formula	space group	case	functional	remark	result
Mg2BrCl3	R-3m	Cl vacancy	r2SCAN+rVV10 with HSE06 band edges	further charges may be stable	emission width at 300 K (hole capture at charge 0) 0.70 eV
Ba4Nb2O9	P63/m	O vacancy, site 12i at 0.11 0.36 0.61	r2SCAN with HSE06 band edges	further charges may be stable	emission width at 300 K (hole capture at charge 0) 0.58 eV
Fr2ZrW3O12	#5	zirconium self-interstitial	r2SCAN with HSE06 band edges	-	emission width at 300 K (hole capture at charge +3) 0.51 eV
CdInPS	R3m	P vacancy	r2SCAN+rVV10 with HSE06 band edges	further charges may be stable	emission width at 300 K (hole capture at charge 0) 0.37 eV
wurtzite AlN	P63mc	Ag on Al's site	r2SCAN with HSE06 band edges	-	emission width at 300 K (electron capture at charge -1) 0.54 eV
Sm(SeO3)Cl	#62	sulfur on the chlorine site	r2SCAN with HSE06 band edges	-	emission width at 300 K (electron capture at charge 0) 0.55 eV
baddeleyite-type HfO2	-	bromine on the oxygen site, crystallographic site 4e, x/a = 0.43, y/b = 0.17, z/c = 0.66	r2SCAN with HSE06 band edges	-	emission width at 300 K (hole capture at charge 0) 0.58 eV
α-PbO	#129	nitrogen on the oxygen site	DFT-HSE06	further charges may be stable	emission width at 300 K (electron capture at charge 0) 0.35 eV
BaAg2MgV2O8	P-3	La on Ba's site	r2SCAN with HSE06 band edges	further charges may be stable	emission width at 300 K (hole capture at charge 0) 0.64 eV
SrLaSbTe	R3m	Mn on La's site	r2SCAN+rVV10 with HSE06 band edges	further charges may be stable	emission width at 300 K (electron capture at charge 0) 0.33 eV
GaAlO3	#155	chromium on the gallium site	r2SCAN with HSE06 band edges	further charges may be stable	emission width at 300 K (electron capture at charge +1) 0.74 eV
β-BeO	-	sulfur on the oxygen site	r2SCAN with HSE06 band edges	-	emission width at 300 K (electron capture at charge +1) 0.86 eV
pyrochlore Bi2Pt2O7	-	platinum self-interstitial	r2SCAN with HSE06 band edges	-	emission width at 300 K (hole capture at charge -3) 0.44 eV
SrZrO3	Pnma	Li on Sr's site	r2SCAN with HSE06 band edges	-	emission width at 300 K (electron capture at charge 0) 0.67 eV
ordered MgTe0.5Se0.5	#122	manganese on the magnesium site	r2SCAN+rVV10 with HSE06 band edges	further charges may be stable	emission width at 300 K (electron capture at charge +1) 0.31 eV
ScIn(BO3)2	#148	magnesium on the indium site	r2SCAN with HSE06 band edges	further charges may be stable	emission width at 300 K (electron capture at charge 0) 0.82 eV
scheelite-type LuVO4	I41/a	Zr on Lu's site	r2SCAN with HSE06 band edges	further charges may be stable	emission width at 300 K (hole capture at charge 0) 0.62 eV
alpha-AgGaO2	-	oxygen vacancy	r2SCAN with HSE06 band edges	further charges may be stable	emission width at 300 K (electron capture at charge +2) 0.34 eV
MgAl2S4	Pnma	Mg vacancy	r2SCAN with HSE06 band edges	further charges may be stable	emission width at 300 K (electron capture at charge -1) 0.45 eV
BaSrGeS4	#11	germanium vacancy	r2SCAN+rVV10 with HSE06 band edges	By its imaginary polar vibration the perfect crystal would distort at 0 K, and these numbers are for the undistorted form	emission width at 300 K (hole capture at charge -4) 0.45 eV
Y3ScO6	#206	scandium self-interstitial	r2SCAN with HSE06 band edges	-	emission width at 300 K (hole capture at charge +2) 0.60 eV
Ba2NdSbO6	#148	potassium on the barium site	r2SCAN with HSE06 band edges	-	emission width at 300 K (electron capture at charge 0) 0.69 eV
ordered In0.125Ga0.875As	#216	arsenic-on-indium antisite defect	r2SCAN with HSE06 band edges	further charges may be stable	emission width at 300 K (electron capture at charge +2) 0.23 eV
GeS2	#122	germanium-on-sulfur antisite defect	r2SCAN with HSE06 band edges	-	emission width at 300 K (electron capture at charge +2) 0.48 eV
Rb3GePSe7	#2	fluorine on the selenium site, on the 2i (0.46, 0.08, 0.28) site	r2SCAN+rVV10 with HSE06 band edges	-	emission width at 300 K (hole capture at charge 0) 0.47 eV
CuAlTeS	Cc	Ni on Cu's site	r2SCAN with HSE06 band edges	-	emission width at 300 K (hole capture at charge -1) 0.25 eV
kyanite (Al2SiO5)	#2	nitrogen on the oxygen site, on the 2i (0.26, 0.5, 0.72) site	DFT-HSE06	-	emission width at 300 K (electron capture at charge 0) 0.88 eV
SrIn2Se4	#70	selenium self-interstitial	r2SCAN+rVV10 with HSE06 band edges	further charges may be stable	emission width at 300 K (hole capture at charge -2) 0.43 eV
alpha-Ga2O3	#167	oxygen self-interstitial	DD-RSH-CAM	-	emission width at 300 K (electron capture at charge +1) 1.03 eV
K2TeI6	#14	strontium on the potassium site	r2SCAN+rVV10 with HSE06 band edges	further charges may be stable	emission width at 300 K (hole capture at charge 0) 0.44 eV
ordered Ba0.5Sr0.5CuSeF	#99	selenium vacancy, site at 0 0 0.5, multiplicity 1, Wyckoff letter a	r2SCAN with HSE06 band edges	-	emission width at 300 K (electron capture at charge +2) 0.43 eV
CuPdSbS3	#19	fluorine on the sulfur site, site at 0.22 0.13 0.91, multiplicity 4, Wyckoff letter a	r2SCAN with HSE06 band edges	further charges may be stable	emission width at 300 K (hole capture at charge -1) 0.30 eV